DFT results

LaPt in Cmcm, orthorhombic was studied in r2SCAN, from the Fermi surface, where its mean intraband plasma frequency equals 5.25 eV. Ca2Tl2N in P-3m1, trigonal was studied in r2SCAN+rVV10, from the Fermi surface, where its mean intraband plasma frequency equals 3.30 eV. Within r2SCAN, from the Fermi surface, LiIrZn2 in Fm-3m, cubic is found to have a mean intraband plasma frequency of 7.05 eV. Within r2SCAN+rVV10, from the Fermi surface, La4H9 in P4/mmm, tetragonal is found to have a mean intraband plasma frequency of 2.80 eV. V3P in I-4, tetragonal was studied in r2SCAN, from the Fermi surface, where its mean intraband plasma frequency equals 1.68 eV. Ba3Ca2Ge3 in I-42m was studied in r2SCAN, from the Fermi surface, where its mean intraband plasma frequency equals 1.83 eV. ScNiAl2 in Cmcm was studied in r2SCAN, from the Fermi surface, where its mean intraband plasma frequency equals 4.03 eV. YIrC in Pmmm, orthorhombic was studied in r2SCAN+rVV10, from the Fermi surface, where its mean intraband plasma frequency equals 4.65 eV. Within r2SCAN+rVV10, from the Fermi surface, Y3Ni3Ga in Cmcm, orthorhombic is found to have a mean intraband plasma frequency of 2.92 eV. CsRh2S2 in I4/mmm was studied in r2SCAN, from the Fermi surface, where its mean intraband plasma frequency equals 3.65 eV. Within r2SCAN+rVV10, from the Fermi surface, LaRuH4 in Cmcm is found to have a mean intraband plasma frequency of 3.28 eV. Within r2SCAN+rVV10, from the Fermi surface, SrPb in Cmcm is found to have a mean intraband plasma frequency of 2.91 eV. Within r2SCAN, from the Fermi surface, LiMnS2 in P4/mmm, tetragonal is found to have a mean intraband plasma frequency of 4.06 eV. Within r2SCAN, from the Fermi surface, YNi3Ge2 in P6/mmm, hexagonal is found to have a mean intraband plasma frequency of 4.59 eV. Th3Cd2C in P4132, cubic was studied in r2SCAN, from the Fermi surface, where its mean intraband plasma frequency equals 1.36 eV. Ti3Tc2H2 in I4/mmm was studied in r2SCAN, from the Fermi surface, where its mean intraband plasma frequency equals 4.17 eV.